First-principles data

According to DFT-PBEsol, orthorhombic YFeO3 (space group Pnma) has a conventional cell volume of 219.2 Å³ and a number of atoms in the cell of 20.
According to DFT-r2SCAN, Al₇Cu₅Sr (space group Imm2, No. 44) has a cell volume (26 atoms) of 393.9 Å³.
At the rVV10 level, C₁₀H₁₆N₂O₃Te₄ (space group C2/c, No. 15) shows a unit cell volume of 1799 Å³ and a number of atoms in the cell of 140.
According to DFT (LDA), Mo₂SSe₃ (space group P3m1, No. 156) has a cell volume V of 112.2 Å³, a number of formula units Z of 1 and a volume per atom of 18.70 Å³.
At the r2SCAN+U level, Na14Mn2O9 (space group P-3) shows a cell volume of 353.0 Å³, a number of formula units Z of 1 and a volume per atom of 14.12 Å³.
At the r2SCAN+rVV10 level, LiSi₆S (space group R3̄m, No. 166) shows a cell volume (hexagonal axes) of 928.8 Å³ and a number of atoms in the cell of 48.
According to PET-OMat-S (machine-learned potential), AlAgSe₂ (space group R3̄m, No. 166) has a volume of the unit cell (hexagonal axes) of 286.3 Å³ and a number of formula units Z of 3.
At the r2SCAN+rVV10 level, Si2O3(OH)2·2H2O (space group P1) shows a volume of the unit cell of 162.4 Å³ and a number of atoms in the cell of 15.
At the PET-OMat-S (machine-learned potential) level, FePt4Zn (space group P4/mmm) shows a unit cell volume of 88.43 Å³, a number of atoms in the cell of 6 and a volume per atom of 14.74 Å³.
According to HSE06+D3(BJ), ReTa₂S₄Se₂ (space group P3m1, No. 156) (remark: doubtful) has a unit-cell volume of 170.4 Å³, a number of atoms in the cell of 9 and a volume per atom of 18.94 Å³.
According to DFT (LDA), In₄Se₃S (space group Pm3̄m, No. 221) has a unit cell volume of 186.9 Å³, a number of atoms in the cell of 8 and a volume per atom of 23.37 Å³.
At the DFT-r2SCAN level, GaCuTi₆ (space group P4/mmm, No. 123) shows a cell volume V of 257.3 Å³, a number of formula units Z of 2 and a volume per atom of 16.08 Å³.
At the WC level, CrP₂ (space group P6̄m2, No. 187) shows a volume of the conventional unit cell (3 atoms) of 42.19 Å³.
At the r2SCAN+D3(BJ)-ATM level, Al₂MgS₄ (space group P4̄2m, No. 111) shows a volume of the conventional unit cell of 150.6 Å³, a number of formula units Z of 1 and a volume per atom of 21.51 Å³.
At the PET-OMAD-S (machine-learned potential) level, Mg₂BaAs₂ (space group I4/mmm, No. 139) shows a cell volume of 251.7 Å³ and a number of formula units Z of 2.
According to PET-OMat-S (machine-learned potential), LiNa₂As₉ (space group C2/m, No. 12) has a unit-cell volume (24 atoms) of 564.2 Å³.
According to PET-MAD-S 1.6 (machine-learned potential), AlCa₂Si (space group Amm2, No. 38) has a conventional cell volume (Z = 2) of 207.8 Å³.
At the PET-OMAD-S (machine-learned potential) level, GaCN₂ (space group P6₃/mmc, No. 194) shows a unit cell volume of 86.93 Å³, a number of formula units Z of 2 and a volume per atom of 10.87 Å³.
At the DFT (LDA) level, Ni2In3Sn (space group Pn-3m) shows a cell volume (Z = 2) of 222.9 Å³.
At the PET-MAD-S 1.6 (machine-learned potential) level, Zn6Si2NF (space group Fm-3m) shows a cell volume (40 atoms) of 593.2 Å³.
At the DFT-r2SCAN level, La3Ni2B2N3 (space group I4/mmm) shows a volume of the unit cell (20 atoms) of 281.2 Å³.
At the DFT-HSE06 level, InBPSb (space group R3m, No. 160) shows a unit cell volume (hexagonal axes) of 508.1 Å³ and a number of atoms in the cell of 24.
At the DFT-r2SCAN level, HfCs₂Br₅I (space group I4mm, No. 107) shows a unit cell volume (Z = 2) of 691.1 Å³ and a volume per atom of 38.40 Å³.
According to r2SCAN+rVV10, ZrTeSe (space group P3̄m1, No. 164) has a volume of the unit cell of 168.8 Å³ and a number of formula units Z of 2.